{"compound": "ErTiSi", "space_group": "P4/nmm", "system": "+2.4% biaxial strain in the (110) plane", "method": "HSEsol", "remark": "doubtful", "DOS within ~0.2 eV of E_F [states/eV per atom]": 0.453}
{"compound": "YbScRh2Te2", "space_group": "P-4m2", "method": "DFT-PBEsol", "DOS within ~0.2 eV of E_F [states/eV per atom]": 0.574}
{"compound": "Ni5SiAs", "space_group": "P4/mmm", "system": "-0.5% axial strain in the [001] direction", "method": "DFT-r2SCAN", "DOS within ~0.2 eV of E_F [states/eV per atom]": 0.561, "strain energy E_s [meV atom⁻¹]": 0.099, "uniaxial stress σ (positive in tension) [GPa]": -0.430}
{"compound": "Ni2AsSe2", "system": "isolated sheet, two monolayers in the same orientation, selenium above arsenic", "method": "rev-vdW-DF2", "DOS within ~0.2 eV of E_F [states/eV per atom]": 0.570}